formula & symmetry & functional & result \\
\hline
CuGePS & Pca2₁, no. 29 & DD-r2SCANH with spin-orbit coupling & lowest direct band-to-band transition energy minus band gap in DD-r2SCANH 0.28 eV \\
Tl₂SiSTe₂ & I4mm, no. 107 & PET-OMat-S (machine-learned potential) & mean atomic volume 32.7 Å³ per atom \\